r2SCAN run on orthorhombic GdNiC₂ (111) (#38) (remark: on the GdNi side of (111), next to Gd) finished: barrier to splitting adsorbed H2 in r2SCAN = 0.08 eV, transition-state energy for splitting H2 in r2SCAN = -0.10 eV
r2SCAN run on hexagonal SrLa₂Y₅NiBi₆S₂ (0001) (#186) (remark: on the first side of (0001), next to Sr) finished: barrier to splitting adsorbed H2 in r2SCAN = 0.00 eV, transition-state energy for splitting H2 in r2SCAN = -0.09 eV